{"formula": "antifluorite Na2S", "case": "+3% biaxial strain in the (110) plane", "xc": "DFT-LDA", "strain energy per atom [meV/atom]": 8.042, "average in-plane stress (σ_xx + σ_yy)/2 (tensile > 0) [GPa]": 1.838}
{"formula": "fluorite-type AuGa2", "case": "+3% biaxial strain in the (001) plane, other dimensions held", "xc": "PET-OMat-S (machine-learned potential)", "strain energy per atom [meV/atom]": 17.59, "average in-plane stress (σ_xx + σ_yy)/2 (tensile > 0) [GPa]": 3.798}
{"formula": "3C-SiC", "sg": "F-43m", "case": "-1.2% biaxial strain in the (001) plane", "xc": "PET-OMAD-S (machine-learned potential)", "strain energy per atom [meV/atom]": 3.868, "average in-plane stress (σ_xx + σ_yy)/2 (tensile > 0) [GPa]": -5.069}
{"formula": "α′-Ag3In", "case": "-0.5% biaxial strain in the (001) plane", "xc": "r²SCAN", "remark": "doubtful: the k-mesh, or the interpolation on it, may be too coarse", "strain energy per atom [meV/atom]": -0.410, "average in-plane stress (σ_xx + σ_yy)/2 (tensile > 0) [GPa]": 0.330}
{"formula": "OsO2", "sg": "#136", "case": "+3% biaxial strain in the (001) plane", "xc": "PET-OMAD-S (machine-learned potential)", "strain energy per atom [meV/atom]": 21.48, "average in-plane stress (σ_xx + σ_yy)/2 (tensile > 0) [GPa]": 9.688}
{"formula": "CdZnS2", "sg": "#156", "case": "+2% uniaxial strain along [0001], other dimensions held", "xc": "Stillinger-Weber (force field)", "strain energy per atom [meV/atom]": 3.306, "uniaxial normal stress (compression negative) [GPa]": 2.263}
{"formula": "rhombohedral BaTiO3", "case": "+3% uniaxial strain along [0001], other dimensions held", "xc": "DFT-LDA", "strain energy per atom [meV/atom]": 8.572, "uniaxial normal stress (compression negative) [GPa]": 7.409}
{"formula": "ScNbGa2Sb2", "sg": "Amm2", "case": "+0.8% biaxial strain in the (001) plane", "xc": "PET-MAD-S 1.6 (machine-learned potential)", "strain energy per atom [meV/atom]": 1.412, "average in-plane stress (σ_xx + σ_yy)/2 (tensile > 0) [GPa]": 1.396}
{"formula": "LaSF", "sg": "P4/nmm", "case": "-1.5% biaxial strain in the (001) plane", "xc": "PET-MAD-S 1.6 (machine-learned potential)", "strain energy per atom [meV/atom]": 4.195, "average in-plane stress (σ_xx + σ_yy)/2 (tensile > 0) [GPa]": -2.400}
{"formula": "wurtzite InN", "sg": "P63mc", "case": "+4.5% biaxial strain in the (0001) plane", "xc": "revPBE+D3(BJ)", "strain energy per atom [meV/atom]": 42.14, "average in-plane stress (σ_xx + σ_yy)/2 (tensile > 0) [GPa]": 9.044}
{"formula": "Ga5As3Sb2", "sg": "#160", "case": "+2.4% biaxial strain in the (11-20) plane", "xc": "r²SCAN", "strain energy per atom [meV/atom]": 11.78, "average in-plane stress (σ_xx + σ_yy)/2 (tensile > 0) [GPa]": 3.059}
{"formula": "shandite-type Ni3Sn2S2", "case": "+1.5% biaxial strain in the (0001) plane, other dimensions held", "xc": "PET-OMat-S (machine-learned potential)", "strain energy per atom [meV/atom]": 3.248, "average in-plane stress (σ_xx + σ_yy)/2 (tensile > 0) [GPa]": 1.997}
{"formula": "Ge9Si7", "sg": "Pm", "case": "-2.4% biaxial strain in the (100) plane", "xc": "GGA-PBEsol", "remark": "doubtful", "strain energy per atom [meV/atom]": 14.35}
{"formula": "rock-salt NaCl", "sg": "Fm-3m", "case": "+0.75% biaxial strain in the (001) plane", "xc": "DFT-LDA", "strain energy per atom [meV/atom]": 0.585, "average in-plane stress (σ_xx + σ_yy)/2 (tensile > 0) [GPa]": 0.588}
{"formula": "hexagonal diamond Si", "sg": "#194", "case": "+0.8% uniaxial strain along [11-20]", "xc": "GGA-PBEsol", "strain energy per atom [meV/atom]": 0.631, "uniaxial normal stress (compression negative) [GPa]": 1.310}
{"formula": "sphalerite ZnSe", "case": "-2% biaxial strain in the (001) plane", "xc": "GGA-PBE", "strain energy per atom [meV/atom]": 4.734, "average in-plane stress (σ_xx + σ_yy)/2 (tensile > 0) [GPa]": -1.555}
{"formula": "wurtzite BP", "case": "-3.6% biaxial strain in the (11-20) plane", "xc": "GFN1-xTB (tight binding)", "strain energy per atom [meV/atom]": 42.67, "average in-plane stress (σ_xx + σ_yy)/2 (tensile > 0) [GPa]": -16.69}
{"formula": "α-Sn", "sg": "#227", "case": "-0.8% uniaxial strain along [110]", "xc": "GFN1-xTB (tight binding)", "strain energy per atom [meV/atom]": 0.413, "uniaxial normal stress (compression negative) [GPa]": -0.459}
{"formula": "zinc-blende CdTe", "sg": "F-43m", "case": "+2% biaxial strain in the (001) plane", "xc": "GGA-PBEsol", "strain energy per atom [meV/atom]": 3.021, "average in-plane stress (σ_xx + σ_yy)/2 (tensile > 0) [GPa]": 0.760}
{"formula": "ScGaN2", "sg": "#156", "case": "-3% biaxial strain in the (0001) plane", "xc": "PET-OMat-S (machine-learned potential)", "strain energy per atom [meV/atom]": 19.19, "average in-plane stress (σ_xx + σ_yy)/2 (tensile > 0) [GPa]": -8.222}
{"formula": "cubic SrCl2", "case": "-1.5% uniaxial strain along [111]", "xc": "r²SCAN", "strain energy per atom [meV/atom]": 0.649, "uniaxial normal stress (compression negative) [GPa]": -0.445}
{"formula": "NiSi3P4", "sg": "#121", "case": "+1% biaxial strain in the (001) plane", "xc": "GGA-PBEsol", "strain energy per atom [meV/atom]": 1.792, "average in-plane stress (σ_xx + σ_yy)/2 (tensile > 0) [GPa]": 1.677}
{"formula": "alpha-Mg3Sb2", "case": "-2% uniaxial strain along [11-20]", "xc": "r²SCAN", "strain energy per atom [meV/atom]": 1.822, "uniaxial normal stress (compression negative) [GPa]": -1.135}
{"formula": "antiperovskite La3InN", "sg": "#221", "case": "+2.4% biaxial strain in the (001) plane, other dimensions held", "xc": "PET-MAD-S 1.6 (machine-learned potential)", "strain energy per atom [meV/atom]": 13.37, "average in-plane stress (σ_xx + σ_yy)/2 (tensile > 0) [GPa]": 3.225}